Simulation summary

Crystal; Space group; Method; Result
Hf₃Ta₃Al₆C₁₀; P-3m1; DFT (PBEsol); unit-cell volume (Z = 1) 251.2 Å³
BaLaGe₂; Pmmn; r2SCAN meta-GGA; "unit cell volume (8 atoms) 238.8 Å³; volume per atom 29.85 Å³"